Simulation summary

At the r2SCAN level, SrSnF4 [P4/mmm, #123] shows a density of states effective mass for electrons of 0.52 m0, an effective density of states at the conduction band edge at room temperature of 9.4e+18 cm⁻³, a CB1–CB2 separation of 2.88 eV, a hole mass of 2.6 m0, a hole density-of-states effective mass of 2.5 m0 and a 300 K effective density of valence-band states NV of 1e+20 cm⁻³.
At the r2SCAN level, ScRuSbO6 [P4_2nm, #102] shows a scandium 3d occupation number per atom of 1.1, an occupied Sc 3d band centre relative to the VBM of -4.07 eV, a ruthenium 4d occupation number per atom of 5.8, an occupied Ru 4d band centre relative to the VBM of -3.26 eV, an antimony 5s occupation number per atom of 0.7 and an occupied Sb 5s band centre relative to the VBM of -9.01 eV.
At the r2SCAN + SOC level, n-type conduction in CuIn2PSe2 [I-4m2, #119] (remark: The undoped crystal's own electrons and holes change the coefficient by 10 μV/K or more up to 10¹⁸ per cm³ at 600 K and up to 10¹⁹ at 900 K, and the second set's often at heavier doping and lower temperature too. Those values hang on the gap, and on giving electrons and holes the same relaxation time. r2SCAN usually makes a gap too narrow) shows a maximum S²σ/τ at 900 K of 5.3 ×10¹⁰ W/(m K² s).
At the r2SCAN+rVV10 with dielectric-dependent hybrid r2SCAN band edges level, cubic beryllium telluride (110) covered by tetragonal InGaAs2(112) [zincblende (110)] (remark: not checked against measurements) shows a valence band offset Ev(film) − Ev(substrate) of 0.49 eV and a conduction band offset Ec(film) − Ec(substrate) of -1.64 eV.
According to r2SCAN, LiCrS2 [P-3m1, #164] has a net magnetic moment μ of 0.0 μB/atom.
According to SCAN, In2Ga4N4SbAs [C2, #5] has a near-Fermi-level density of states (DOS, window half-width ≈ 0.4 eV) of 0.203 states/eV per atom.
According to DD-RSH-CAM, a neutral missing I atom (1-fold site) in H2Pb3O3I2 [P-1, #2] (40-atom host supercell) has a computed widest band gap in the vicinity of the Fermi level of 2.015 eV, a computed electronic gap between occupied and empty levels of 1.328 eV, a total spin moment per cell of 1 μ_B and a largest local spin magnetic moment μ_spin of 0.133 μ_B.
At the HSE06 level, Ni3InAs [Pbcm] shows a computed energy gap of 0.0 eV.
According to HSE06, a sheet of WMo2S6 has a computed energy gap of 2.1 eV.
According to r2SCAN, Nd3AgSiS7 [P63] (at 600 K) has a median group velocity vg of the heat carriers in the direction of maximum thermal conductivity of 1.8 km s⁻¹ and a median τ of heat-carrying phonons along the κ_max direction of 5.3 ps.
According to PBE0, Mg2AgGaS4 [I-42m, #121] has a computed direct band gap of 4.024 eV.
At the r2SCAN+U level, Ruddlesden-Popper K3Ni2F7 shows a frequency of the highest phonon mode of 532 cm⁻¹, a maximum longitudinal phonon frequency at the Gamma point of 513 cm⁻¹, a mean phonon frequency of 226 cm⁻¹, a Debye temperature from the first moment of the phonon density of states of 434 K, a largest frequency gap in the phonon band structure of 10 cm⁻¹ and a ZPE of 42.0 meV atom⁻¹.
At the r2SCAN level, the (10-10) γ-manganese monosulfide surface (terminated by MnS over MnS, from the bulk band edges) shows a surface IP of 6.1 eV.
At the r2SCAN+rVV10 level, Ba3Ga2Te6 [C2/c, #15] shows a density of states effective mass for electrons of 1.1 m0, an effective density of states at the conduction band edge at room temperature of 2.8e+19 cm⁻³, a CB1–CB2 separation of 0.22 eV, a hole mass of 0.73 m0, a hole density-of-states effective mass of 0.77 m0 and a 300 K effective density of valence-band states NV of 1.7e+19 cm⁻³.
According to PBEsol, the (215) Dy5AuTl4 surface [P4/mmm, #123] has a surface energy σ of 1.1 J/m2.
In the lab, RbTi2(PO4)3 (R-3c) shows a bulk modulus of 104 GPa (R-3c, single crystal, high-pressure single-crystal XRD). According to HSE06+D3, NZP-type RbTi2(PO4)3 has a B0 of 134 GPa.
According to HSE06, C16H20F12O4 [P-1, #2] has a computed energy gap of 8.1 eV.
At the r2SCAN+rVV10 level, a film of tetragonal zirconium monosulfide (001) on cubic calcium sulfide (100) shows a shortest nearest-neighbor distance across the interface of 3.02 Å and an interfacial dipole energy of 0.195 eV.
According to r2SCAN+rVV10, I4/mmm Bi2O2Se(103) on F-43m GaP(110) has an ideal work of separation of 0.84 J/m2, a shortest nearest-neighbor distance across the interface of 1.64 Å and an interfacial dipole energy of -0.46 eV.
At the PBEsol level, RbLi2Bi [R3m, #160] shows a ΔHf of -0.5 eV atom⁻¹.
At the r2SCAN+rVV10 level, C13H13ClN2O [P-1, #2] shows a m*h (14° off [1−11]) of 2.7 m0, a m*h (14° off [011]) of 6.5 m0 and a m*h (26° off [10−1]) of 12 m0.
According to PBEsol+DMFT at 600 K with a fixed double counting, Co2BeB [P-6m2, #187] (double counting: fixed, bands: pbesol, kelvin: 600) has a proportion of states on the magnetic ions at the poorer edge of the DMFT band gap, defined as 0 if the gap is absent or set by a broad band of 0.00 %.
At the r2SCAN+rVV10 level, RbNaLiAs [R3m, #160] shows a Vzz(Rb) of -5.02 ×10²¹ V/m², a η of the EFG at Rb of 0.00, a Rb quadrupolar coupling constant CQ (absolute value) of 16.2 MHz, a highest zero-field quadrupole resonance frequency of the Rb nuclei of 8.11 MHz, a Vzz(Na) of 2.29 ×10²¹ V/m² and a η of the EFG at Na of 0.00.
At the r2SCAN level, SrMg9Ir2 [I4_1/amd, #141] shows a B0 of 53 GPa.